compound & symmetry & theory & result \\
\hline
Na2Cu2Si4O11·2H2O & P-1 & r2SCAN & energy above the hull (EAH) 18 meV/atom; E$_{coh}$ per atom 5.06 eV per atom; ρ 3.05 g/cm³ \\
Zr2Ni17 & R-3m & r2SCAN & μ$_{0M}$ 0.38 T; spin polarisation at the Fermi level -63 % \\